formula, space group, functional, formation energy [eV per atom]
MgSn2HgS4, P2/m, DFT (PBEsol), -0.6